{"formula": "NaCaSnCl5", "sg": "Cm", "xc": "the Bethe-Salpeter equation (on r2SCAN's bands)", "Bethe-Salpeter binding energy Eb of the first singlet exciton [eV]": 0.868, "splitting between the lowest singlet and the lowest bright exciton [meV]": 0.000, "E(first non-dark singlet) − E(S1) [meV]": 0.000, "total oscillator strength of the lowest bright exciton [per nm³]": 3.01, "oscillator strength f of the lowest-energy bright exciton, maximized over light polarization [per nm³]": 9.0, "E(S1) − E(T1) [meV]": 361.6}
{"formula": "BONH2", "sg": "P212121", "xc": "the Bethe-Salpeter equation (on r2SCAN's bands)", "Bethe-Salpeter binding energy Eb of the first singlet exciton [eV]": 1.360, "E(S1) − E(T1) [meV]": 248.6, "oscillator strength f of the lowest-energy bright exciton, maximized over light polarization [per nm³]": 17.2, "total oscillator strength of the lowest bright exciton [per nm³]": 5.72, "E(first non-dark singlet) − E(S1) [meV]": 1, "splitting between the lowest singlet and the lowest bright exciton [meV]": 1}
{"formula": "Bi3TaO8", "sg": "Pc", "xc": "the Bethe-Salpeter equation (on r2SCAN's bands)", "Bethe-Salpeter binding energy Eb of the first singlet exciton [eV]": 0.210, "E(S1) − E(T1) [meV]": 44.8, "E(first non-dark singlet) − E(S1) [meV]": 0.000, "splitting between the lowest singlet and the lowest bright exciton [meV]": 0.000}